Computed values

Compound & Space group & Method & Remark & Result \\
\hline
Ni$_2$Ge$_3$ & Pnma, no. 62 & r2SCAN & - & unit-cell volume 292.6 Å³; number of atoms in the cell 20; volume per atom 14.63 Å³ \\
AlZnMg & Imma, no. 74 & HSE06 & - & volume of the conventional unit cell (Z = 4) 214.3 Å³ \\
Ga$_2$Ir$_2$Co$_2$MnHf & P$\bar{4}$m2, no. 115 & r2SCAN & - & volume of the unit cell (Z = 1) 110.6 Å³; volume per atom 13.82 Å³ \\
In$_4$CuAg & C2/m, no. 12 & PBEsol & doubtful: it relaxed to a cell whose proportions differ from the given one's by over 8% & conventional cell volume 249.4 Å³; number of atoms in the cell 12; volume per atom 20.78 Å³ \\
rock-salt HfC & Fm-3m & PBE & - & unit cell volume 100.4 Å³; number of formula units Z 4 \\
Pt$_2$W$_3$Ta & Cmmm, no. 65 & HSE06 & - & cell volume V 189.0 Å³; number of atoms in the cell 12; volume per atom 15.75 Å³ \\
Cu$_3$P$_2$O$_8$ & P2$_1$/c, no. 14 & r2SCAN & - & cell volume (Z = 2) 273.3 Å³; volume per atom 10.51 Å³ \\
HgFr$_4$AsP & P2$_1$/m, no. 11 & PBEsol & doubtful: it relaxed to a cell whose proportions differ from the given one's by over 8% & unit cell volume 645.7 Å³; number of formula units Z 2 \\
C16H21BrO & P21 & r²SCAN+rVV10 & - & volume of the conventional unit cell 700.4 Å³; number of atoms in the cell 78 \\
MoWSi$_4$ & P4/mmm, no. 123 & SevenNet-0 (machine-learned potential) & - & volume of the unit cell 81.97 Å³; number of atoms in the cell 6; volume per atom 13.66 Å³ \\
AlO$_4$N & P2/c, no. 13 & r²SCAN+rVV10 & - & unit cell volume 251.5 Å³; number of atoms in the cell 24 \\
NaFeP & P4/nmm & r2SCAN & - & volume of the unit cell 102.3 Å³; number of atoms in the cell 6 \\
FeNaAs & P4/nmm, no. 129 & rSCAN & - & cell volume V (Z = 2) 102.9 Å³; volume per atom 17.14 Å³ \\
SnHf$_2$Te$_2$ & R$\bar{3}$m, no. 166 & r²SCAN+rVV10 & - & unit cell volume (hexagonal axes) 418.5 Å³; number of formula units Z 3 \\
BiInCa$_4$ & P4mm, no. 99 & PBE & - & cell volume (Z = 1) 205.6 Å³ \\
PtS & F$\bar{4}$3m, no. 216 & r2SCAN & - & unit cell volume (Z = 4) 155.1 Å³; volume per atom 19.39 Å³ \\
SnMg$_2$Ge$_2$O$_8$ & C2/m, no. 12 & OFR2 & - & unit cell volume 284.3 Å³; number of atoms in the cell 26; volume per atom 10.93 Å³ \\
SnSe2 & P63/mmc & revPBE+D3(BJ) & - & unit-cell volume 143.1 Å³; number of atoms in the cell 6 \\
NaAlS$_2$O$_8$ & P$\bar{4}$, no. 81 & r2SCAN & - & volume of the unit cell (12 atoms) 171.2 Å³; volume per atom 14.27 Å³ \\
ThTl$_2$Te$_3$ & P2$_1$/m, no. 11 & r²SCAN+rVV10 & - & conventional cell volume (Z = 2) 447.5 Å³ \\
GdCu3Ga7 & R-3c & PBE+U & - & conventional cell volume (hexagonal axes) 1112 Å³; number of formula units Z 6 \\
Li4VO4 & I-4 & PET-OMat-S (machine-learned potential) & - & volume of the conventional unit cell 230.9 Å³; number of atoms in the cell 18; volume per atom 12.83 Å³ \\
Fe$_2$BaRbCl$_8$ & C2/m, no. 12 & r²SCAN+U+rVV10 & - & conventional cell volume 725.3 Å³; number of formula units Z 2 \\
Os$_4$FeTi$_3$ & Im$\bar{3}$m, no. 229 & r2SCAN & - & conventional cell volume (16 atoms) 227.8 Å³ \\
CuAu-ordered Ga$_2$SbAs & - & HSEsol & - & volume of the unit cell (4 atoms) 100.4 Å³; volume per atom 25.09 Å³ \\
VTiCrSe$_4$ & Cm, no. 8 & r2SCAN & - & volume of the conventional unit cell 279.0 Å³; number of formula units Z 2 \\
Cu$_4$Gd$_4$Rb$_2$S$_9$ & C2/m, no. 12 & r2SCAN & - & unit cell volume (38 atoms) 842.1 Å³ \\
Al$_4$HgMg$_9$Se$_{16}$ & C2, no. 5 & r2SCAN & - & unit cell volume 1564 Å³; number of atoms in the cell 60 \\
CuCdLa$_2$Si$_2$ & P$\bar{6}$m2, no. 187 & PET-OMat-S (machine-learned potential) & - & cell volume V 139.6 Å³; number of formula units Z 1 \\
Zn$_4$Te$_3$S & R3m, no. 160 & r2SCAN & - & volume of the conventional unit cell (hexagonal axes) 630.2 Å³; number of formula units Z 3; volume per atom 26.26 Å³ \\
Mn$_4$Ge$_7$ & P$\bar{4}$c2, no. 116 & r2SCAN & - & unit cell volume (Z = 4) 653.4 Å³ \\
Mg$_5$Cd & P$\bar{6}$2m, no. 189 & r2SCAN & - & unit-cell volume 130.1 Å³; number of formula units Z 1 \\